Q: What does vdW-DF-cx give for orthorhombic CaZrO$_3$ (Pnma, No. 62)?
A: The cell volume V (Z = 4) is 255.8 Å³.

Task: estimate the PET-OMAD-S (machine-learned potential) result for AlTaGe (P4/nmm, No. 129).
Answer: unit cell volume 103.5 Å³ and number of atoms in the cell 6

Q: What does rev-vdW-DF2 give for InGaS3 (Cmc21)?
A: The unit cell volume is 451.0 Å³ and the number of atoms in the cell is 20.

Q: What does PBE give for CuZn3Te4 (Pmn21)?
A: The unit cell volume is 454.7 Å³ and the number of atoms in the cell is 16.

Q: What does PBEsol give for TaV$_3$In$_2$C$_2$ (P3m1, No. 156)?
A: The cell volume is 108.7 Å³ and the number of atoms in the cell is 8.

Task: estimate the PBE result for K2Te (Fm-3m).
Answer: conventional cell volume 557.7 Å³, number of atoms in the cell 12 and volume per atom 46.47 Å³

Q: What does r2SCAN give for PbS (P2$_1$/m, No. 11)?
A: The unit cell volume is 827.4 Å³ and the number of atoms in the cell is 20.

Task: estimate the PBE+D3(BJ) result for La$_5$Sb$_3$ (P6$_3$/mcm, No. 193).
Answer: unit cell volume 515.8 Å³ and number of atoms in the cell 16